DFT results

Crystal & Symmetry & Functional & Unit cell volume (hexagonal axes, 15 atoms) [Å³] \\
\hline
Tl2BaO2 & R-3m & r2SCANh & 346.5 \\